crystal & symmetry & theory & result \\
\hline
Sr$_{3}$Bi$_{2}$ & R-3c & r2SCAN meta-GGA & conventional cell volume (hexagonal axes) 1391 Å³; number of formula units Z 6 \\
La$_{2}$FeAlO$_{6}$ & R-3 & DFT (PBE) & unit-cell volume (hexagonal axes) 343.4 Å³; number of formula units Z 3; volume per atom 11.45 Å³ \\